[DFT-r2SCAN] FeNi5 [Amm2], neutral vacancy on the iron sublattice (V_Fe), Fe-rich environment, 36 atoms per supercell: defect formation enthalpy ΔHf = 1.74 eV
[r2SCAN+rVV10] Fr2LiAmBr6 [Fm-3m]: fully spin-polarised energy range at the top of the valence band = 0.88 eV, absolute difference between majority- and minority-spin CBM energies = 2.68 eV
[DFT-r2SCAN] ZnIn2Ga8 [P4/mmm]: hyperbolic window width = 0.00 eV, average imaginary part of the interband relative permittivity (800–2500 nm) = 104
[r2SCAN+rVV10] Ba2MgGa2As4 [C2/m]: distance to the convex hull = 64 meV atom⁻¹, cohesion energy = 3.63 eV atom⁻¹, volumetric mass density = 5.36 g/cm^3
[r2SCAN+rVV10] Cu3Ge5P6 [I-43m]: cell volume per atom = 17.6 Å^3/atom
[r2SCAN+U] AlCrMoO6 [P42nm]: u_rms of O along c at 298 K = 0.062 Å, square root of the mean-square displacement (MSD) of O along an axis normal to c at 298 K = 0.068 Å
[DFT-r2SCAN] Na3CeSb2S6 [C2/m]: ΔHf = -1.20 eV atom⁻¹
[DFT-r2SCAN] La3CuO2S3 [Pnma]: ΔHf = -2.69 eV atom⁻¹
[DFT-r2SCAN] Ba2AgAu4Si3 [P-4m2]: ρ × λ (worst axis) = 35.3 ×10⁻¹⁶ Ω m²
[DFT-r2SCAN] SrAg6Sn2 [P4/mmm], lead substitutional on silver (Pb_Ag) (14-fold site), 1 of 24 replaced: lattice constant a = 4.687 Å, length of lattice vector c = 9.192 Å, average distance from the dopant site to its 14 nearest neighbors = 3.096 Å, volume change per atom = 1.469 %
[r2SCAN+rVV10 shifted to the HSE06 gap] K3CuCl5 [Ibam]: real part of the refractive index for E ∥ a at 589 nm = 1.76, refractive index along the b axis at 589 nm = 1.75, real part of the refractive index for E ∥ c at 589 nm = 1.84
[r2SCAN+U] Fe2P5O16 [P2/c]: volumetric mass density = 2.73 g/cm^3
[rev-vdW-DF2] Nb3SI3Br4 [P3m1]: ΔHf = -0.88 eV atom⁻¹
[DFT-HSE06] 4H-silicon carbide, vacancy on the silicon sublattice (V_Si) (remark: v_Si(-4) may not be converged; v_Si can rearrange into a lower defect; shallow levels aren't counted): min. stable charge state = -4 e
[r2SCAN+rVV10 with HSE06 band edges] tetragonal TiAlN2(001) [rock salt (100)]/cubic NaF(100) (remark: this method failed a lab check: a barrier's change between two metals on one substrate): barrier height ΦBn = 1.18 eV, barrier height ΦBp = 7.66 eV
[r2SCAN+rVV10 and r2SCAN] Mg3TeSe2 [Cc] (remark: signs depend on the cell's orientation): piezoelectric strain coefficient d31 = 2.6 pC/N, piezoelectric strain coefficient d32 = 2.6 pC/N, piezoelectric strain coefficient d33 = -5.2 pC/N, piezoelectric strain coefficient d35 = -0.2 pC/N